DFT results

With r2SCAN with HSE06 band edges, we obtain for a Ge vacancy (V_Ge) in SrCu₂GeSe₄ (Ama2) (under the most favorable growth conditions for the defect) (remark: further charges may be stable) a formation energy with Fermi level at valence band top (charge +2) of 2.06 eV, a formation energy with Fermi level at valence band top (charge +1) of 2.72 eV, a formation energy with Fermi level at valence band top (charge 0) of 3.54 eV, a formation energy with Fermi level at valence band top (charge -2) of 4.62 eV, a formation energy with Fermi level at valence band top (charge -3) of 6.10 eV and a formation energy with Fermi level at valence band top (charge -4) of 7.95 eV.